Simulation summary

Within Boltzmann equation in the hybrid HSE06, cristobalite-type BPO4 (space group I-4) (temperature: 300) is found to have a directionally averaged HSE06 κ_L at 300 K of 48.3 W m-1 K-1, a phonon thermal conductivity κ_ph in the direction where it is lowest, from the Boltzmann equation with HSE06 at 300 K of 42.89 W m-1 K-1, a max-to-min anisotropy ratio of the phonon thermal conductivity at 300 K from HSE06 BTE calculations of 1.19, an avg. phonon linewidth/frequency (300 K, BTE, HSE06) of 0.72 % and a coherence fraction κ_C/κ_L at 300 K (HSE06, BTE) of 0.43 %.